{"formula": "MgHSI", "sg": "P63mc, No. 186", "xc": "r2SCAN+rVV10", "unit-cell volume [Å³]": 181.7, "number of formula units Z": 2}
{"formula": "Y2Ni15Ru2", "sg": "R-3m, No. 166", "xc": "DFT-r2SCAN", "unit-cell volume (hexagonal axes, 57 atoms) [Å³]": 718.8, "volume per atom [Å³]": 12.61}
{"formula": "CaZn2As2", "sg": "P-3m1", "xc": "DFT (LDA)", "unit-cell volume [Å³]": 98.64, "number of atoms in the cell": 5}
{"formula": "AgCrSe2", "sg": "R3m", "xc": "DFT-r2SCAN", "unit-cell volume (hexagonal axes, Z = 3) [Å³]": 254.3, "volume per atom [Å³]": 21.19}
{"formula": "TlSn(SO4)2", "sg": "R-3", "xc": "DFT-r2SCAN", "unit-cell volume (hexagonal axes, 36 atoms) [Å³]": 538.9}
{"formula": "BeCu2Br4", "sg": "I-42m, No. 121", "xc": "DFT-PBEsol", "unit-cell volume [Å³]": 320.6, "number of formula units Z": 2}
{"formula": "Co6PdNi", "sg": "P3m1, No. 156", "xc": "SevenNet-0 (machine-learned potential)", "unit-cell volume [Å³]": 93.15, "number of atoms in the cell": 8, "volume per atom [Å³]": 11.64}
{"formula": "BaIrO2", "sg": "Cmcm, No. 63", "xc": "DFT-HSE06", "unit-cell volume [Å³]": 274.6, "number of atoms in the cell": 16, "volume per atom [Å³]": 17.16}